Within DD-RSH-CAM, interstitial H in Y2ZnO4 [C2/m] is found to have an E(+/-) - E_VBM of 4.00 eV and an E_CBM - E(+/-) of 2.02 eV.
Within r2SCAN, Ga8Pd3Y3 [Immm, orthorhombic] is found to have an Y 4d PDOS at E_F (states/eV/Y atom) of 0.69, a Pd 4d PDOS at E_F (states/eV/Pd atom) of 0.21, a Ga 4s PDOS at E_F (states/eV/Ga atom) of 0.039 and a Ga 4p PDOS at E_F (states/eV/Ga atom) of 0.22.
Within r²SCAN with HSE06 band edges, La(Ca) in WCaBa2O6 [I4/m, tetragonal] (remark: further charges may be stable) is found to have a spectral width of the emission at room temperature (h⁺ capture, initial q = 0) of 0.62 eV.
Within r²SCAN+rVV10 shifted to the HSE06 gap, InTlK2Se4 [I-4, tetragonal] is found to have a theoretical E_onset − E_g of 0.09 eV, a direct-transition absorption onset at α = 10 × 10⁴ cm⁻¹ of 2.69 eV, an optical absorption coefficient for vertical transitions at a wavelength of 589 nm of 2.2 per μm and an ideal solar cell efficiency η (thickness L = 0.5 μm, direct absorption) of 24.9 %.
PtNiO4 [Cmmm, orthorhombic] was studied in r²SCAN+U, where its volume scaling exponent of the magnetic moment equals 0.55 and its bulk modulus B equals 175 GPa.
Within HSE06, Sr(OH)2·H2O [Pmc21] is found to have an ε_∞ of 2.53, a n of 1.59, a Δn of 0.044, an optical reflectivity at photon energies below E_g of 0.052 and an optical polarizability of 5.91 Å³ per formula unit.
BiTlRbCs [Imm2, orthorhombic] was studied in r²SCAN+rVV10, where its C_abs/V of a small sphere in water (400–700 nm) equals 12 μm²/μm³ and its C_abs/V of a small sphere in water (700–1350 nm) equals 6.6 μm²/μm³.
K2AgIn3Se6 [C2/c] (on the r2SCAN+rVV10 structure) was studied in an optimally tuned hybrid with spin-orbit coupling, where its theoretical VBM–CBM gap equals 2.69 eV.